Calculated properties

HSE06 hybrid DFT predicts that BeK<sub>2</sub>SiO<sub>4</sub> in I-4, no. 82 has a computed energy gap of 6.6 eV. HSE06 hybrid DFT predicts that BaRaGe in Pnma, no. 62 has a computed energy gap of 0.4 eV. HSE06 hybrid DFT predicts that PtPbF<sub>8</sub> in P-1, no. 2 has a computed energy gap of 3.3 eV. r2SCAN+rVV10 predicts that PbCsF<sub>3</sub> in Amm2, no. 38 has a computed energy gap of 3.7 eV. rSCAN gives CoAl in R-3m (no spin) a computed energy gap of 0.0 eV. As measured, CoAl (Pm-3m) has a band gap of 0 eV (metallic, no gap). HSE06 hybrid DFT predicts that GaCsCl<sub>4</sub> in I4<sub>1</sub>/a, no. 88 has a computed energy gap of 6.0 eV. HSE06 hybrid DFT predicts that AgCuI2 in I-42d has a computed energy gap of 2.4 eV. r2SCAN meta-GGA predicts that YNi2Zn7 in P6/mmm has a computed energy gap of 0.0 eV. HSE06@PBE predicts that a two-dimensional (2D) nanosheet of ordered Sb<sub>2</sub>Se<sub>1.5</sub>Te<sub>1.5</sub> in Pm, no. 6 (2 layers) has a computed energy gap of 0.6 eV. In experiments on bulk Sb2Se1.5Te1.5 (alloy), the optical gap is 0.09 eV (optical properties). HSE06 hybrid DFT gives TlCu7Se4 in Cm a computed energy gap of 0.8 eV. HSE06@PBE predicts that ordered Mg<sub>0.5</sub>Zn<sub>0.5</sub>Se in P3m1, no. 156 has a computed energy gap of 2.7 eV. PBEsol+D3 gives Al<sub>3</sub>PSb<sub>2</sub> in Imm2, no. 44 a computed energy gap of 0.8 eV. PBEsol+D3 predicts that gray antimony (Sb) (at 1 GPa) has a computed energy gap of 0.0 eV. Measurements on Sb (amorphous) at ambient pressure find a band gap of 0.1 eV. HSE06 hybrid DFT gives MgMn4Se5 in Cmcm a computed energy gap of 2.5 eV. HSE06 hybrid DFT gives Ru<sub>2</sub>MoTiAs<sub>2</sub> in R3m, no. 160 a computed energy gap of 0.7 eV. HSE06@PBE predicts that hexagonal K<sub>3</sub>Sb has a computed energy gap of 1.0 eV. As measured, it has a band gap of 1.1 eV (α).